ZrSnSe4, 2D form by TASK => ionisation energy 6.46 eV
hexagonal MoS2(0001)/AlPO4(0001) junction by r2SCAN+rVV10 with HSE06 band edges => ΔEv (MoS2 relative to AlPO4) 2.62 eV, ΔEc (MoS2 relative to AlPO4) -3.77 eV
CaReO4Cl·2H2O (No. 63) by r2SCAN => hull distance 0.0 meV per atom, E_coh 4.62 eV atom⁻¹, ρ 3.62 g/cm³, formation energy with SOC -1.740 eV atom⁻¹
AlGaSnI6 (No. 146) by r2SCAN+D3(BJ) => hole effective mass mh* harmonically averaged over directions 1.058 mₑ, highest Gamma-point phonon wavenumber of the calculated cell 374.7 1/cm, energy of mixing ΔE_mix (reference states: Ga2SnI6 and Al2SnI6, both in space group R3) -15.57 meV per atom
OsHBr2Cl4 (No. 12) by mBEEF => maximum site-projected spin moment 1.959 μB
Ba3Ca2Mg2Au4 (No. 164) by r2SCAN => volume-normalized absorption cross section of a small nanosphere in water (400–700 nm) 56 μm²/μm³, volume-normalized absorption cross section of a small nanosphere in water (700–1350 nm) 5.3 μm²/μm³
Ga2Si2O7 (P21/c), holes by HSE06+SOC (remark: The holes are so heavy that they may hop rather than move in bands, which the calculation assumes) => 300 K Seebeck coefficient when doped to 1e+18 carriers per cubic centimeter 807 uV/K, 300 K Seebeck coefficient when doped to 1e+19 carriers per cubic centimeter 608 uV/K, 300 K Seebeck coefficient when doped to 1e+20 carriers per cubic centimeter 410 uV/K, 300 K Seebeck coefficient when doped to 1e+21 carriers per cubic centimeter 210 uV/K
Hf3Cu–amorphous ZrO2 interface by r2SCAN (remark: a learned potential made the glass) => separated-electrode WF 3.655 eV, unrelaxed work of separation 4.095 J/m²